Simulation summary

With r2SCAN, we obtain for monoclinic Ba₂BiSbO₆ an isochoric heat capacity CV at T = 50 K of 63 J/(mol K), an isochoric heat capacity CV at T = 100 K of 122 J/(mol K), an isochoric heat capacity CV at T = 200 K of 184 J/(mol K), an isochoric heat capacity CV at T = 298 K of 212 J/(mol K), an isochoric heat capacity CV at T = 600 K of 238 J/(mol K) and an isochoric heat capacity CV at T = 1000 K of 245 J/(mol K). Calculations on orthorhombic CoNiSi [Pnma, orthorhombic] with r2SCAN yield an isochoric heat capacity CV at T = 50 K of 8.7 J/(mol K), an isochoric heat capacity CV at T = 100 K of 31.5 J/(mol K), an isochoric heat capacity CV at T = 200 K of 57.0 J/(mol K), an isochoric heat capacity CV at T = 298 K of 65.7 J/(mol K), an isochoric heat capacity CV at T = 600 K of 72.3 J/(mol K) and an isochoric heat capacity CV at T = 1000 K of 73.8 J/(mol K).